{"formula": "Zr2GaSb3", "sg": "P-4m2", "xc": "DFT (r2SCAN)", "volume of the conventional unit cell (Z = 1) [Å³]": 135.5}
{"formula": "K4Ce3MnSe8", "sg": "R-3m", "xc": "r²SCAN+rVV10", "volume of the conventional unit cell (hexagonal axes) [Å³]": 1410, "number of atoms in the cell": 48}